Compound, Functional, Remark, "κ_min (Cahill-Pohl, 300 K) [W/(m K)]", High-T Cahill-Watson-Pohl minimum thermal conductivity [W/(m K)], Compressional wave velocity [km s⁻¹], vT [km s⁻¹]
glassy Si32.5B9.2O17.5N40.8, r2SCAN+rVV10, a learned potential made the glass, 1.5, 2.2, 9.19, 5.22
"glassy arsenic-antimony-selenium (17 at.% As, 50 at.% Sb and 33 at.% Se)", r2SCAN+rVV10, a learned potential made the glass; its conductivities tend to be high, 0.31, 0.31, 2.54, 1.40
"glassy germanium-arsenic-selenium (20 at.% Ge, 45 at.% As and 35 at.% Se)", r2SCAN+rVV10, a learned potential made the glass; its conductivities tend to be high, 0.33, 0.34, 2.60, 1.42
glassy IGZO (In:Zn:Ga = 47:30:23), r2SCAN+rVV10, a learned potential made the glass, 0.92, 1.0, 4.96, 2.50
"glassy C:H (28 at.% H, 2.498 g/cm3)", r2SCAN+rVV10, a learned potential made the glass; the glass is under strong stress, 2.0, 4.9, 13.4, 7.84
glassy Ta-La-Hf-O (cation ratio Ta:La:Hf = 50:31:19), r2SCAN+rVV10, a learned potential made the glass, 0.76, 0.82, 4.25, 2.18
amorphous Ge11Se81Te8, r2SCAN+rVV10, a learned potential made the glass; its conductivities tend to be high, 0.23, 0.24, 2.04, 1.08
amorphous In9Se91, r2SCAN+rVV10, a learned potential made the glass; its conductivities tend to be high, 0.24, 0.24, 2.08, 1.10
glassy Zr-Si-Y-O (cation ratio Zr:Si:Y = 61:29:10), r2SCAN+rVV10, a learned potential made the glass, 1.0, 1.2, 5.71, 3.08
glassy In-Ge-Hf-O (cation ratio In:Ge:Hf = 65:22:13), r2SCAN+rVV10, a learned potential made the glass, 0.87, 0.97, 4.83, 2.40
glassy Sn-In-Ga-W-O (cation ratio Sn:In:Ga:W = 31:30:22:17), r2SCAN+rVV10, a learned potential made the glass, 0.85, 0.94, 4.59, 2.40
amorphous Ge50In20Te30, r2SCAN+rVV10, a learned potential made the glass; its conductivities tend to be high, 0.40, 0.42, 3.27, 1.84
amorphous Hf95Al5 oxynitride with 14% N, r2SCAN+rVV10, a learned potential made the glass, 0.94, 1.0, 4.92, 2.54
glassy Zn-Sn-In-W-O (cation ratio Zn:Sn:In:W = 46:23:17:14), r2SCAN+rVV10, a learned potential made the glass, 0.87, 0.95, 4.65, 2.35
"glassy boron-nitrogen (59 at.% B and 41 at.% N, 3.486 g/cm3)", r2SCAN+rVV10, a learned potential made the glass; the glass is under strong stress, 1.9, 5.9, 15.5, 9.32
amorphous B75N15Si10 at 2.356 g/cm³, r2SCAN+rVV10, a learned potential made the glass, 1.8, 3.2, 11.2, 6.94
amorphous Ge35Sb14Se51, r2SCAN+rVV10, a learned potential made the glass; its conductivities tend to be high, 0.32, 0.33, 2.60, 1.42
glassy La-doped SiO2 (7 cation % La), r2SCAN+rVV10, a learned potential made the glass; the cells have voids, 0.97, 1.1, 5.51, 3.28
amorphous Zn51Si30W19 oxide, r2SCAN+rVV10, a learned potential made the glass, 0.76, 0.82, 4.03, 2.15
glassy (Hf0.51Ti0.49)O2, r2SCAN+rVV10, a learned potential made the glass, 0.98, 1.1, 5.02, 2.60
glassy Zr-Ta-Ti-O (cation ratio Zr:Ta:Ti = 54:27:19), r2SCAN+rVV10, a learned potential made the glass, 0.97, 1.1, 5.22, 2.70
glassy (Al0.69Y0.31)2O3, r2SCAN+rVV10, a learned potential made the glass, 1.2, 1.4, 6.47, 3.44
amorphous Sn55Ga25Si20 oxide, r2SCAN+rVV10, a learned potential made the glass, 1.0, 1.2, 5.46, 2.90
glassy Hf33.9Mg6.5O30.4N29.2, r2SCAN+rVV10, a learned potential made the glass, 0.93, 1.0, 4.94, 2.61
"glassy Si0.853C0.147:H (25 at.% H, 2.160 g/cm3)", r2SCAN+rVV10, a learned potential made the glass; the alloy has partly unmixed, 1.2, 1.5, 7.40, 4.27
"glassy indium-germanium-tellurium (18 at.% In, 30 at.% Ge and 52 at.% Te)", r2SCAN+rVV10, a learned potential made the glass; its conductivities tend to be high, 0.29, 0.30, 2.59, 1.39
glassy In-Ga-Zn-Al-O (cation ratio In:Ga:Zn:Al = 50:35:9:6), r2SCAN+rVV10, a learned potential made the glass, 0.92, 1.0, 5.00, 2.55
glassy Zr/Zn-doped SnO2 (14 cation % Zr and 6 cation % Zn), r2SCAN+rVV10, a learned potential made the glass, 1.0, 1.1, 5.44, 2.82
amorphous As9Se91, r2SCAN+rVV10, a learned potential made the glass; its conductivities tend to be high, 0.23, 0.23, 2.00, 1.05
"glassy germanium-arsenic-selenium (32 at.% Ge, 13 at.% As and 55 at.% Se)", r2SCAN+rVV10, a learned potential made the glass; its conductivities tend to be high, 0.30, 0.31, 2.43, 1.34
glassy In-Ga-Zn-Sn-O (cation ratio In:Ga:Zn:Sn = 39:30:19:12), r2SCAN+rVV10, a learned potential made the glass, 0.93, 1.0, 4.99, 2.57
amorphous Ge20Sb14Se66, r2SCAN+rVV10, a learned potential made the glass; its conductivities tend to be high, 0.25, 0.25, 2.16, 1.15